DFT results

When MgPbSrO2ICl (Cm) is calculated with MACE-MPA-0 (machine-learned potential), the volume of the conventional unit cell (14 atoms) is 345.1 Å³.
We ran DFT (PBEsol) on Ga4SbP3As2 (Cm) and found that its unit cell volume is 454.1 Å³ and its number of formula units Z is 2.
When double perovskite GdSr2SbO6 is calculated with r2SCAN meta-GGA, the volume of the unit cell (Z = 2) is 286.6 Å³.
We ran r2SCAN meta-GGA on CoP2 (P21/c) and found that its volume of the conventional unit cell is 155.2 Å³ and its number of atoms in the cell is 12.
We ran PET-OMAD-S (machine-learned potential) on ZrNi2Sn (Fm-3m) and found that its volume of the conventional unit cell (16 atoms) is 241.4 Å³.
We ran HSE06 hybrid DFT on Bi4PtNi3Ti3 (Cm) and found that its cell volume V (Z = 2) is 442.2 Å³.
We ran AM05 on Li2AuBi (F-43m) and found that its unit cell volume is 306.2 Å³ and its number of formula units Z is 4.
When SeS2 (R-3m) is calculated with rev-vdW-DF2, the unit-cell volume (hexagonal axes, Z = 3) is 192.7 Å³.